Computed values

When Cu2CdVS2Se2 in Fmm2 is calculated with r2SCAN meta-GGA, the conventional cell volume (Z = 4) is 677.4 Å³.

When nickeline (NiAs) is calculated with MACE-MPA-0 (machine-learned potential), the conventional cell volume (4 atoms) is 58.48 Å³.

We ran r2SCAN meta-GGA on CaGeO3 wollastonite in P-1, triclinic and found that its conventional cell volume (Z = 6) is 435.6 Å³.

When K2PtAs2 in Cmcm, orthorhombic is calculated with PET-OMAD-S (machine-learned potential), the conventional cell volume (Z = 4) is 542.9 Å³.